Simulation summary

formula & symmetry & method & result \\
\hline
hexagonal CaPt₃B & P6̄m2, hexagonal & r2SCAN meta-GGA & volume of the conventional unit cell 77.41 Å³; number of formula units Z 1 \\
trigonal Al₂Ga₂N₃As & P3m1, trigonal & rev-vdW-DF2 & unit cell volume (Z = 1) 113.6 Å³ \\